Calculated properties

AlB2-type WB2 | PET-OMAD-S (machine-learned potential) | volume of the unit cell (Z = 1): 26.09 Å³ | volume per atom: 8.696 Å³
Pb2SnSTe2 [P-3m1] | DFT (PBEsol) | volume of the unit cell (Z = 1): 179.6 Å³
α-La2S3 | revTPSS | volume of the unit cell (Z = 4): 499.0 Å³
PbF4 [I4/mmm] | r2SCAN+D3(BJ) | volume of the unit cell (Z = 2): 142.9 Å³
HfZrO4 [P-4m2] | WC | volume of the unit cell (6 atoms): 66.22 Å³
trigonal SnSiGe2 [P3m1] | r2SCAN meta-GGA | volume of the unit cell: 99.77 Å³ | number of formula units Z: 1 | volume per atom: 24.94 Å³
CaZnGe2N4 [I-4] | DFT (PBEsol) | volume of the unit cell: 198.3 Å³ | number of atoms in the cell: 16
tetragonal NaMn2AlTe4 [I-42m] | r2SCAN+rVV10 | volume of the unit cell (Z = 2): 514.2 Å³
tetragonal Y2PdRh [P4/mmm] | revTPSS | volume of the unit cell: 81.38 Å³ | number of atoms in the cell: 4 | volume per atom: 20.35 Å³
TiSiGe [Fdd2] | DFT-LDA | volume of the unit cell (24 atoms): 345.3 Å³
cubic Cr3Sn [Pm-3n] | SevenNet-0 (machine-learned potential) | volume of the unit cell (Z = 2): 106.3 Å³ | volume per atom: 13.29 Å³
monoclinic YSc3O8 [Cm] | HSE06 hybrid DFT | volume of the unit cell: 266.0 Å³ | number of formula units Z: 2 | volume per atom: 11.09 Å³